Computed values

## PdCuAl2 (space group P4/mmm)
DFT (r2SCAN) results
reflectance at a wavelength of 450 nm: 59 %
reflectance at a wavelength of 550 nm: 59 %
reflectance at a wavelength of 633 nm: 57 %
reflectance at a wavelength of 650 nm: 56 %

## Sn$_3$SeS$_3$ (space group Cmcm, no. 63)
r2SCAN+rVV10 results
reflectance at a wavelength of 450 nm: 45 %
reflectance at a wavelength of 550 nm: 42 %
reflectance at a wavelength of 633 nm: 36 %
reflectance at a wavelength of 650 nm: 35 %

## Pt$_2$AsO$_6$ (space group P4$_2$/mnm, no. 136)
DFT (r2SCAN) results
reflectance at a wavelength of 450 nm: 20 %
reflectance at a wavelength of 550 nm: 22 %
reflectance at a wavelength of 633 nm: 38 %
reflectance at a wavelength of 650 nm: 38 %

## CrNiRhIr intermetallic (space group Pmm2, no. 25)
DFT (r2SCAN) results
reflectance at a wavelength of 450 nm: 65 %
reflectance at a wavelength of 550 nm: 68 %
reflectance at a wavelength of 633 nm: 69 %
reflectance at a wavelength of 650 nm: 69 %

## SrCaSn$_6$ intermetallic (space group P4/mmm, no. 123)
DFT (r2SCAN) results
reflectance at a wavelength of 450 nm: 80 %
reflectance at a wavelength of 550 nm: 84 %
reflectance at a wavelength of 633 nm: 84 %
reflectance at a wavelength of 650 nm: 83 %

## CaIr2AlSi (space group P4/nmm)
DFT (r2SCAN) results
reflectance at a wavelength of 450 nm: 48 %
reflectance at a wavelength of 550 nm: 55 %
reflectance at a wavelength of 633 nm: 54 %
reflectance at a wavelength of 650 nm: 55 %

## CuSbSe2 (space group Pm)
r2SCAN+rVV10 results
reflectance at a wavelength of 450 nm: 43 %
reflectance at a wavelength of 550 nm: 43 %
reflectance at a wavelength of 633 nm: 42 %
reflectance at a wavelength of 650 nm: 42 %

## Sc$_3$Sn$_7$ intermetallic (space group Cmmm, no. 65)
DFT (r2SCAN) results
reflectance at a wavelength of 450 nm: 66 %
reflectance at a wavelength of 550 nm: 65 %
reflectance at a wavelength of 633 nm: 66 %
reflectance at a wavelength of 650 nm: 66 %

## Nb$_6$MnIn intermetallic (space group Pm$\bar{3}$, no. 200)
DFT (r2SCAN) results
reflectance at a wavelength of 450 nm: 59 %
reflectance at a wavelength of 550 nm: 62 %
reflectance at a wavelength of 633 nm: 65 %
reflectance at a wavelength of 650 nm: 65 %

## PdCu intermetallic (space group R$\bar{3}$m, no. 166)
DFT (r2SCAN) results
reflectance at a wavelength of 450 nm: 58 %
reflectance at a wavelength of 550 nm: 64 %
reflectance at a wavelength of 633 nm: 66 %
reflectance at a wavelength of 650 nm: 67 %

## ScMgZn intermetallic (space group P6$_3$/mmc, no. 194)
DFT (r2SCAN) results
reflectance at a wavelength of 450 nm: 52 %
reflectance at a wavelength of 550 nm: 48 %
reflectance at a wavelength of 633 nm: 51 %
reflectance at a wavelength of 650 nm: 51 %

## Ti3SnN2 (space group P63/mmc)
DFT (r2SCAN) results
reflectance at a wavelength of 450 nm: 50 %
reflectance at a wavelength of 550 nm: 61 %
reflectance at a wavelength of 633 nm: 63 %
reflectance at a wavelength of 650 nm: 63 %